Computed values

* Bi4O4SeTe [No. 12]: MACE-MPA-0 (machine-learned potential) volume of the unit cell (20 atoms) 396.3 Å³
* MnCoZn2 [No. 139]: LDA volume of the unit cell 93.14 Å³, number of formula units Z 2